## SrPtSn (Pnma)
r2SCAN meta-GGA results
stiffness coefficient c11: 116 GPa
stiffness coefficient c12: 41.8 GPa
stiffness coefficient c13: 60.8 GPa
stiffness coefficient c22: 130 GPa
stiffness coefficient c23: 66.6 GPa
stiffness coefficient c33: 113 GPa

## Sr2ScRuO6 (Fm-3m), on the lattice of Ba2ScRuO6
r2SCAN meta-GGA results
softest optical mode frequency at q = 0 (negative if unstable): -110.6 cm^-1

## FePS (P2₁/c)
r2SCAN meta-GGA results
energy spacing of the two uppermost valence bands: 0.00 eV

## Be₈Na₆O₁₁ (P-1)
r2SCAN meta-GGA results
slope of E_g versus pressure: 67.0 meV/GPa
calculated volume deformation potential of the band gap a_V: -4.59 eV
calculated slope of the minimum direct gap vs. ln(V/V_0): -4.73 eV
B: 68.5 GPa

## AuLaBaSe₂S (Cmcm), holes
HSE06 + SOC results
Seebeck coefficient (1e+18 cm⁻³ doping, 600 K): 570 uV/K
Seebeck coefficient (1e+19 cm⁻³ doping, 600 K): 375 uV/K
Seebeck coefficient (1e+20 cm⁻³ doping, 600 K): 205 uV/K
Seebeck coefficient (1e+21 cm⁻³ doping, 600 K): 103 uV/K

## Fm-3m Pd(111) on P63/mcm Y5Ge3(0001)
r²SCAN+rVV10 results
work of separation W_sep: 3.73 J/m2
shortest interatomic distance across the interface: 2.37 Å
work function of Pd minus that of Y₅Ge₃: 2.83 eV

## InAlP (In fraction 0.6875)/AlAsP (P fraction 0.375) heterostructure, (001) orientation, at the in-plane lattice constant of GaAs
HSE06 + SOC results
conduction band offset ΔE_c (positive if lower in In₀.₆₈₇₅Al₀.₃₁₂₅P): -0.305 eV
valence band offset ΔE_v (positive if lower in AlAs₀.₆₂₅P₀.₃₇₅): 0.103 eV
calculated energy gap of In₀.₆₈₇₅Al₀.₃₁₂₅P: 2.137 eV
calculated energy gap of AlAs₀.₆₂₅P₀.₃₇₅: 1.935 eV

## In₂Sc₂YN₅ (Cm), +1.5% isotropic strain within the (001) plane
MACE-MPA-0 (machine-learned potential) results
volume per atom: 13.0 Å^3/atom

## PtRu₅ (P-62m), point defect V(Ru)[0] (next to 2 Pt and 10 Ru), 36-atom cell, Ru-rich growth conditions
r²SCAN+SOC results
defect formation enthalpy ΔH_f: 2.13 eV

## antiperovskite InTm₃N
r2SCAN meta-GGA results
rigidity modulus: 77.5 GPa
Young's modulus: 185 GPa
Poisson ratio (ν): 0.20
volumetric mass density: 10.2 g/cm³
B: 101 GPa
universal anisotropic index: 0.01

## PdCo₂Ti₂ (P4/mbm), (101)-oriented surface, thickness t = 9.3 Å
HSE06 hybrid DFT results
E_vac − E_F: 3.83 eV

## PbSr₃Br₆Cl₂ (C2/m)
HSE06 hybrid DFT results
calculated lowest direct bandgap: 4.78 eV
calculated band gap with SOC: 3.96 eV
calculated smallest direct gap including spin–orbit coupling (SOC): 4.07 eV

## CaCo2SiP (I4mm)
r2SCAN meta-GGA results
B_0: 111 GPa

## barium hexafluorotitanate (Fm-3m)
r2SCAN meta-GGA results
Ba 5p orbital occupancy per atom: 5.9
mean energy of the filled barium 5p states measured from the valence band edge: -8.15 eV
Ti 3d orbital occupancy per atom: 1.7
mean energy of the filled titanium 3d states measured from the valence band edge: -2.25 eV
F 2p orbital occupancy per atom: 5.6
mean energy of the filled fluorine 2p states measured from the valence band edge: -1.11 eV

## Ga₇Ni₁₆Zr₆ (Fm-3m)
r2SCAN meta-GGA results
unscreened Drude plasma energy: 2.50 eV
lowest plasmon energy: 16.19 eV
plasmonic figure of merit −ε′/ε″ at 633 nm: 0.25
α_s (opaque sample): 38 %
visible light transmittance of a 10 nm film: 22 %
average interband ε₂ between 800 and 2500 nm: 48

## wurtzite zinc oxide (P6₃mc)
r2SCAN meta-GGA results
m_e*: 0.21 m₀
experimental value: electron mass 0.275 m_e (wurtzite, 6 K, cyclotron resonance)

## Bi₄Ga₄CdS (R3m)
r²SCAN+rVV10 results
ε′(633 nm): 6.5
imaginary part of the dielectric constant at a wavelength of 633 nm: 15

## Ba2SbAsO7 (Imma)
r2SCAN meta-GGA results
average high-frequency dielectric constant: 4.194
static refractive index n(0) averaged over directions: 2.048

## AlZnLa₂ (P4/mmm)
r2SCAN meta-GGA results
ħω_p: 3.50 eV
square root of the mean-square Fermi velocity: 3.59 ×10⁵ m/s
interconnect figure of merit ρλ: 17.0 ×10⁻¹⁶ Ω m²
minimum unscreened plasma frequency: 3.30 eV
max. plasma freq.: 3.87 eV
ρλ product along the best axis: 16.8 ×10⁻¹⁶ Ω m²

## Bi₃LaS₆ (P2₁/m)
r²SCAN+rVV10 results
m_e* (DOS): 1.6 m₀
electron effective density of states (Nc) at 300 K: 4.9e+19 per cm³
CB1–CB2 separation: 0.26 eV
hole effective mass m_p*: 1.3 m₀
density of states effective mass of holes: 1.9 m₀
valence band effective density of states N_v at 300 K: 6.7e+19 per cm³

## NpLi₄S₅ (I4/m)
r2SCAN meta-GGA results
first-neighbor distance r(Np–S): 2.49 Å
first-neighbor distance r(Li–S): 2.53 Å

## KTa₀.₅Nb₀.₅O₃/KTaO₃ heterostructure, (001) orientation, at the in-plane lattice constant of SrTiO₃
a dielectric-dependent hybrid + SOC results
valence band offset ΔE_v (positive if lower in KTaO₃): 0.0979 eV
calculated energy gap of KTa₀.₅Nb₀.₅O₃: 3.38 eV
calculated energy gap of KTaO₃: 3.85 eV

## Bi3Al5S12 (Ia-3d)
r²SCAN + SOC results
SOC-induced valence-band spin splitting: 0.00 meV
k-linear spin-splitting coefficient of the valence band: 0.00 eV Å
spin splitting of the conduction band: 0.00 meV
k-linear conduction-band spin-splitting coefficient: 0.00 eV Å

## In₂Ti₆Si (P-62m)
r2SCAN meta-GGA results
B_0: 105 GPa